Calculated properties

Formula  Symmetry  Theory  Remark  Result
Sr3FeNb2O9  P-1  r²SCAN+U  -  crystallographic density Dx 5.50 g/cc
ThRu2Si2  I4/mmm  r²SCAN  -  crystallographic density Dx 9.44 g/cc; cohesive energy per atom 6.57 eV per atom; electronic DOS g(EF) 0.45 per eV per atom
Zn7Ga  I4/mmm  r²SCAN  elastically unstable  crystallographic density Dx 7.45 g/cc
Y2CoVN4  P21/c  r²SCAN  -  crystallographic density Dx 5.90 g/cc; E_compound − E_competing phases 21 meV per atom; cohesive energy per atom 5.91 eV per atom; electronic DOS g(EF) 0.07 per eV per atom
Ag3Sb3Te2  P4/mmm  r²SCAN  -  crystallographic density Dx 7.62 g/cc; E_compound − E_competing phases 167 meV per atom; cohesive energy per atom 2.50 eV per atom; electronic DOS g(EF) 0.58 per eV per atom
Zn3In2Te2  R-3m  r²SCAN  -  crystallographic density Dx 7.178 g/cc; mean nearest-neighbour (NN) spacing 2.928 Å; a 5.657 Å; c 17.05 Å; mean Zn-site bond distance (CN = 10) 2.943 Å
MgAs2O4  P42/mbc  r²SCAN  -  crystallographic density Dx 4.04 g/cc; E_compound − E_competing phases -29 meV per atom; cohesive energy per atom 4.51 eV per atom
Zr3NbCN2  Imm2  r²SCAN  -  crystallographic density Dx 7.051 g/cc; mean nearest-neighbour (NN) spacing 2.223 Å; a 4.488 Å; cell parameter along the b axis 4.596 Å; c 9.285 Å; avg. 1NN shell distance (Zr site) 2.280 Å
Ti2TaW  F-43m  r²SCAN  -  crystallographic density Dx 11.32 g/cc; E_compound − E_competing phases 49 meV per atom; cohesive energy per atom 6.31 eV per atom; electronic DOS g(EF) 0.97 per eV per atom
Sc2GeAs  Cmcm  r²SCAN  -  crystallographic density Dx 4.95 g/cc; E_compound − E_competing phases 12 meV per atom; cohesive energy per atom 4.92 eV per atom; electronic DOS g(EF) 0.32 per eV per atom
ScHfIrZn  F-43m  r²SCAN  -  crystallographic density Dx 11.42 g/cc; E_compound − E_competing phases 49 meV per atom; cohesive energy per atom 5.45 eV per atom; electronic DOS g(EF) 0.39 per eV per atom
GeVO2  R-3m  r²SCAN  -  crystallographic density Dx 5.43 g/cc; E_compound − E_competing phases 184 meV per atom; cohesive energy per atom 5.38 eV per atom; electronic DOS g(EF) 0.18 per eV per atom
InZn2Sn  Fm-3m  r²SCAN  -  crystallographic density Dx 7.171 g/cc; mean nearest-neighbour (NN) spacing 3.015 Å; a 6.962 Å; mean Zn-site bond distance (CN = 8) 3.015 Å
amorphous 63.6HfO2·22.7ZrO2·10.8La2O3·2.8Y2O3  -  r²SCAN+rVV10  a learned potential made the glass  dens. 7.835 g/cc; elastic modulus (E) 124.959 GPa; average coordination number of the cations 6.568; average bond distance 2.209 Å; formation energy per atom (E_form) -3.737 eV per atom
AgAlSnTe4  I-4  r²SCAN  -  crystallographic density Dx 5.33 g/cc; E_compound − E_competing phases -3 meV per atom; cohesive energy per atom 3.01 eV per atom
MnPt  Pmma  GGA-PBEsol  not the ground state  crystallographic density Dx 14.31 g/cc; mean nearest-neighbour (NN) spacing 2.662 Å; a 4.464 Å; cell parameter along the b axis 2.888 Å; c 4.499 Å; mean Mn-site bond distance (CN = 12) 2.765 Å